Crystal & Symmetry & Functional & Result \\
\hline
A15 Mo$_{3}$Ir (100) surface & - & r²SCAN & surface energy 3.0 J/m2 \\
ordered Hf$_{0.5}$Zr$_{0.5}$NbSi & I4mm & PET-MAD-S 1.6 (machine-learned potential) & lowest optical phonon at the zone centre (negative if imaginary) 108.7 cm⁻¹ \\